First-principles data

defect chalcopyrite CdAl2S4 in I-4 was studied in r²SCAN, where its average net Bader charge per Cd atom equals 0.96 e, its average net Bader charge per Al atom equals 2.35 e and its average net Bader charge per S atom equals -1.41 e.
Cu2SiSe3 in Cc was studied in r²SCAN, where its average net Bader charge per Cu atom equals 0.42 e, its average net Bader charge per Si atom equals 1.96 e and its average net Bader charge per Se atom equals -0.94 e.